PBE predicts that the La-Fe-Co compound LaFe₃Co₂ (P6/mmm, No. 191) has a unit cell volume of 91.62 Å³ and a number of formula units Z of 1. GFN1-xTB (tight binding) predicts that InGaP2 (Cmmm) has a unit cell volume (48 atoms) of 1219 Å³. PBEsol gives InGa2As3 (P3m1) a unit cell volume (Z = 1) of 147.1 Å³ and a volume per atom of 24.52 Å³. LDA predicts that Cd₄Hg₂SeS₅ (P3m1, No. 156) has a unit cell volume of 298.5 Å³ and a number of atoms in the cell of 12. r²SCAN predicts that the Ru-Rh compound Ru₃Rh₇ (C2/m, No. 12) has a unit cell volume (Z = 2) of 273.0 Å³. HSE06 predicts that RbKTeSe (P3m1) has a unit cell volume (4 atoms) of 166.4 Å³. LDA predicts that SiSn (P6₃mc, No. 186) has a unit cell volume of 106.8 Å³, a number of atoms in the cell of 4 and a volume per atom of 26.70 Å³. MS2 gives the Ta-In compound Ta₃In (P4/mmm, No. 123) a unit cell volume (4 atoms) of 73.49 Å³ and a volume per atom of 18.37 Å³. optB86b-vdW gives delta-AlO(OH) (Pmn2₁, No. 31) a unit cell volume of 57.20 Å³ and a number of atoms in the cell of 8. r2SCAN+SOC predicts that the La-Au compound La₃Au₂ (I4/mmm, No. 139) has a unit cell volume (10 atoms) of 284.5 Å³ and a volume per atom of 28.45 Å³. PBE gives the hafnium zirconium selenide HfZrSe₄ (I4̄m2, No. 119) a unit cell volume of 326.6 Å³ and a number of formula units Z of 2. LDA gives Mg₈Si₃Ge (Pm3̄m, No. 221) a unit cell volume of 250.9 Å³ and a number of atoms in the cell of 12. r²SCAN gives the Mn-Fe-Ni-Zn compound Mn₂Fe₂NiZn (P4/nmm, No. 129) a unit cell volume of 150.4 Å³ and a number of formula units Z of 2. r²SCAN predicts that the Nb-V-W compound NbVW₂ (Immm, No. 71) has a unit cell volume (Z = 2) of 125.5 Å³ and a volume per atom of 15.69 Å³. r²SCAN gives CsThTa2N5 (P4/mmm) a unit cell volume (9 atoms) of 132.6 Å³. MACE-MPA-0 (machine-learned potential) predicts that the Hf-Cr-In compound Hf₃Cr₂In₃ (Immm, No. 71) (remark: not the ground state; doubtful: it relaxed to a cell whose proportions differ from the given one's by over 8%) has a unit cell volume (16 atoms) of 314.5 Å³. r2SCAN+rVV10 gives the scandium bismuth telluride Sc₃Bi₂Te (Fddd, No. 70) a unit cell volume (96 atoms) of 2520 Å³. LDA predicts that Cd₅S₂SeTe₂ (I4mm, No. 107) has a unit cell volume of 471.0 Å³, a number of formula units Z of 2 and a volume per atom of 23.55 Å³. r²SCAN gives Ti5N4 (I4/m) a unit cell volume (18 atoms) of 188.8 Å³. PET-OMAD-S (machine-learned potential) gives the indium telluride InTe (C2/m, No. 12) a unit cell volume (8 atoms) of 239.1 Å³. PBEsol gives PbCdSe2 (P3m1) a unit cell volume (Z = 1) of 130.4 Å³ and a volume per atom of 32.61 Å³. MACE-MPA-0 (machine-learned potential) predicts that the Ru-Ga compound Ru₃Ga (I4/mmm, No. 139) has a unit cell volume (Z = 2) of 111.9 Å³. PBEsol gives the Nb-Mo compound Nb₅Mo (Cmmm, No. 65) a unit cell volume (Z = 2) of 205.0 Å³. r²SCAN gives GeSi₇ (I4̄2m, No. 121) a unit cell volume of 327.0 Å³ and a number of formula units Z of 2.